Simulation summary

Crystal & Space group & Theory & Formation energy [eV per atom] \\
\hline
PtLi$_2$Cu$_4$ & I4/mmm & r²SCAN & -0.11 \\